DFT results

We ran r2SCAN+rVV10 on Ni3Ti2As4 (space group P21/m, no. 11) and found that its net magnetization is 0.00 μ_B/atom.
We ran PET-OMat-S (machine-learned potential) on Sn2PbSe3 (space group Immm, no. 71) (under biaxial strain of +2.25% in the (001) plane) and found that its strain energy per atom is 6.907 meV per atom and its mean in-plane normal stress in the tension-positive convention is 1.675 GPa.
We ran r2SCAN on Ba3AlO5 (space group Pnma) and found that its site magnetic moment (max.) is 0.82 μB, its μ_0M_s is 0.00 T and its min(E_non-FM) − EFM is -1 meV per magnetic atom.
When ZnAgSrGe2 (space group I-4m2, no. 119) is calculated with PBEsol, the bulk modulus B0 is 68 GPa.
We ran r2SCAN+rVV10 with HSE06 band edges on the monoclinic Ta2O5(110)/cubic RbCl(100) heterojunction and found that its valence band offset (Ta2O5 relative to RbCl) is 1.00 eV and its conduction band offset (Ta2O5 relative to RbCl) is -0.605 eV.
When In5Ga (space group Cmmm) is calculated with r2SCAN, the n(In 5s) per atom summed over filled states is 1.3, the occupied In 5s band centre relative to EF is -4.52 eV, the n(In 5p) per atom summed over filled states is 1.7, the occupied In 5p band centre relative to EF is -3.63 eV, the n(Ga 4s) per atom summed over filled states is 1.4 and the occupied Ga 4s band centre relative to EF is -5.00 eV.
When the S self-interstitial in Cu2AgPS4 (space group I-42m, no. 121) is calculated with r2SCAN with HSE06 band edges, the (-2/0) level relative to the valence band maximum is 2.08 eV and the (-2/0) level's depth below the conduction band minimum is 0.46 eV.
When InMgLiF6 (space group P42nm, no. 102) is calculated with r2SCAN shifted to the HSE06 gap, the ordinary-ray index of refraction at a wavelength of 589 nm is 1.43 and the nc(589 nm) is 1.45.
We ran r2SCAN+rVV10 on In0.5Si0.3Zn0.2O1.55 glass (remark: a learned potential made the glass) and found that its harmonic lattice specific heat CV at 100 K is 0.197 kJ/(kg K), its harmonic lattice specific heat CV at 150 K is 0.284 kJ/(kg K), its harmonic lattice specific heat CV at 200 K is 0.352 kJ/(kg K), its harmonic lattice specific heat CV at 250 K is 0.404 kJ/(kg K), its harmonic lattice specific heat CV at room temperature is 0.443 kJ/(kg K) and its harmonic lattice specific heat CV at 400 K is 0.498 kJ/(kg K).
We ran Boltzmann equation in r2SCAN on CdBeSi2As4 (space group I-4, no. 82) and found that its fractional contribution of intermode tunnelling to κph at room temperature from the phonon Boltzmann equation in r2SCAN is 0.34 %, its ratio of maximum to minimum directional lattice thermal conductivity at room temperature from the Boltzmann transport equation with the r2SCAN functional is 1.23, its minimum over directions of the lattice thermal conductivity κl at room temperature from r2SCAN Boltzmann transport is 14.47 W/m-K, its average phonon linewidth-to-frequency ratio at room temperature from the Boltzmann transport equation with r2SCAN is 0.51 % and its average lattice thermal conductivity at room temperature (r2SCAN) is 16.7 W/m-K.
We ran HSE06+SOC on conduction electrons in InNaSe2 (space group R-3m, no. 166) and found that its maximum PF/τ at room temperature is 8.3 ×10¹⁰ W/(m K² s), its maximum PF/τ at 600 K is 25 ×10¹⁰ W/(m K² s) and its maximum PF/τ at 900 K is 46 ×10¹⁰ W/(m K² s).
We ran an optimally tuned hybrid with spin-orbit coupling on AlLi2BTe4 (space group I-4, no. 82) and found that its theoretical E_gap is 2.92 eV.